tetragonal AuGaSe2 [P4_2/m] by r²SCAN and r²SCAN+rVV10 -> clamped-ion dielectric permittivity ε(∞) 5.54, ε_ion 1.30, refractive index (RI) 2.35, birefringence magnitude 0.177, normal-incidence reflectivity from ε∞ 0.163, high-frequency polarizability α∞ 16.4 Å³ per formula unit
monoclinic Al2Ge2O7 [C2/m] by r²SCAN (remark: has imaginary modes) -> clamped-ion dielectric permittivity ε(∞) 3.18, refractive index (RI) 1.78, birefringence magnitude 0.047, normal-incidence reflectivity from ε∞ 0.079, high-frequency polarizability α∞ 11.8 Å³ per formula unit, highest polar longitudinal optical phonon frequency 1192 cm^-1
monoclinic BaBiO(BO3) [C2/m] by HSE -> clamped-ion dielectric permittivity ε(∞) 3.66, refractive index (RI) 1.91, birefringence magnitude 0.203, normal-incidence reflectivity from ε∞ 0.098, high-frequency polarizability α∞ 12.3 Å³ per formula unit
cubic CaTa2O6 by r²SCAN (remark: has imaginary modes) -> clamped-ion dielectric permittivity ε(∞) 4.90, refractive index (RI) 2.21, birefringence magnitude 0.000, normal-incidence reflectivity from ε∞ 0.143, high-frequency polarizability α∞ 15.9 Å³ per formula unit, highest polar longitudinal optical phonon frequency 889 cm^-1
triclinic Y3AgO6 [P-1] by r²SCAN -> clamped-ion dielectric permittivity ε(∞) 5.18, ε_ion 10.3, refractive index (RI) 2.28, birefringence magnitude 0.488, normal-incidence reflectivity from ε∞ 0.152, high-frequency polarizability α∞ 18.7 Å³ per formula unit
alpha-Gd2S3 by r²SCAN and PBEsol -> clamped-ion dielectric permittivity ε(∞) 9.19, ε_ion 12.0, refractive index (RI) 3.03, birefringence magnitude 0.083, normal-incidence reflectivity from ε∞ 0.254, high-frequency polarizability α∞ 19.4 Å³ per formula unit
monoclinic ScO2 [C2/m] by r²SCAN -> clamped-ion dielectric permittivity ε(∞) 4.47, lowest optical phonon frequency at Γ 198 cm^-1, highest optical phonon frequency for q → 0 including the nonanalytic term 963 cm^-1, mean polar phonon frequency 373 cm^-1
trigonal SrZnNiF6 [P-31c] by HSE -> clamped-ion dielectric permittivity ε(∞) 2.14, refractive index (RI) 1.46, birefringence magnitude 0.024, normal-incidence reflectivity from ε∞ 0.035, high-frequency polarizability α∞ 8.27 Å³ per formula unit
inverse spinel MgFe2O4 [Imma] by B3LYP -> clamped-ion dielectric permittivity ε(∞) 5.08
monoclinic BiScO3 [C2/m] by HSE -> clamped-ion dielectric permittivity ε(∞) 4.87, refractive index (RI) 2.21, birefringence magnitude 0.060, normal-incidence reflectivity from ε∞ 0.142, high-frequency polarizability α∞ 9.62 Å³ per formula unit
Ca7NbSi4O17F [Pc] by HSE -> clamped-ion dielectric permittivity ε(∞) 2.87, refractive index (RI) 1.69, birefringence magnitude 0.017, normal-incidence reflectivity from ε∞ 0.066, high-frequency polarizability α∞ 36.0 Å³ per formula unit
Zn2CrF6 [P21/c] by r²SCAN+U and HSE06 -> clamped-ion dielectric permittivity ε(∞) 2.28, ε_ion 4.06, refractive index (RI) 1.51, birefringence magnitude 0.055, normal-incidence reflectivity from ε∞ 0.041, high-frequency polarizability α∞ 8.06 Å³ per formula unit
olivine Mg2GeO4 by r²SCAN -> clamped-ion dielectric permittivity ε(∞) 3.00, frequency of the lowest-lying optical mode 79 cm^-1, highest optical phonon frequency for q → 0 including the nonanalytic term 869 cm^-1, Pekar factor 1/ε∞ − 1/ε_0 0.200
LiNbF6 [R-3] by HSE -> clamped-ion dielectric permittivity ε(∞) 2.13, refractive index (RI) 1.46, birefringence magnitude 0.001, normal-incidence reflectivity from ε∞ 0.035, high-frequency polarizability α∞ 6.97 Å³ per formula unit
La2CoGaO6 [R-3] by HSE -> clamped-ion dielectric permittivity ε(∞) 5.05, refractive index (RI) 2.25, birefringence magnitude 0.039, normal-incidence reflectivity from ε∞ 0.147, high-frequency polarizability α∞ 15.6 Å³ per formula unit
monoclinic BiGaAl2O6 [C2/c] by HSE -> clamped-ion dielectric permittivity ε(∞) 3.66, refractive index (RI) 1.91, birefringence magnitude 0.159, normal-incidence reflectivity from ε∞ 0.098, high-frequency polarizability α∞ 14.1 Å³ per formula unit
Föppl-structure Li2O2 by PBE0 -> clamped-ion dielectric permittivity ε(∞) 2.66, lowest optical phonon frequency at Γ 129 cm^-1, highest optical phonon frequency for q → 0 including the nonanalytic term 909 cm^-1
Y3AlSe6 [Cmc21] by HSE -> clamped-ion dielectric permittivity ε(∞) 6.36, refractive index (RI) 2.52, birefringence magnitude 0.051, normal-incidence reflectivity from ε∞ 0.187, high-frequency polarizability α∞ 39.4 Å³ per formula unit
CrVF6 [R-3] by r²SCAN+U and HSE06 -> clamped-ion dielectric permittivity ε(∞) 2.57, ε_ion 3.12, refractive index (RI) 1.60, birefringence magnitude 0.023, normal-incidence reflectivity from ε∞ 0.054, high-frequency polarizability α∞ 7.88 Å³ per formula unit
orthorhombic Li2NiH5 [Cmcm] by r²SCAN shifted to the HSE06 gap -> clamped-ion dielectric permittivity ε(∞) 22.7, long-wavelength birefringence 5.756, birefringence Δn at 589 nm 1.102, direct optical absorption onset E_onset at 1 μm⁻¹ 1.45 eV, calculated absorption onset energy minus bandgap 0.15 eV
pseudo-hollandite RbCr5Se8 by HSE -> clamped-ion dielectric permittivity ε(∞) 9.83, refractive index (RI) 3.14, birefringence magnitude 0.433, normal-incidence reflectivity from ε∞ 0.267, high-frequency polarizability α∞ 55.0 Å³ per formula unit
Ca2Al2Sn2O9 [Pbcn] by r²SCAN -> clamped-ion dielectric permittivity ε(∞) 3.37, ε_ion 6.12, refractive index (RI) 1.84, birefringence magnitude 0.056, normal-incidence reflectivity from ε∞ 0.087, high-frequency polarizability α∞ 19.4 Å³ per formula unit
cubic PtSbAs [P2_13] by r²SCAN -> clamped-ion dielectric permittivity ε(∞) 28.0, ε_ion 5.18, refractive index (RI) 5.29, birefringence magnitude 0.000, normal-incidence reflectivity from ε∞ 0.465, high-frequency polarizability α∞ 13.2 Å³ per formula unit
monoclinic Sr2V3O8(OH) [P2_1/m] by HSE -> clamped-ion dielectric permittivity ε(∞) 3.64, refractive index (RI) 1.91, birefringence magnitude 0.080, normal-incidence reflectivity from ε∞ 0.097, high-frequency polarizability α∞ 21.2 Å³ per formula unit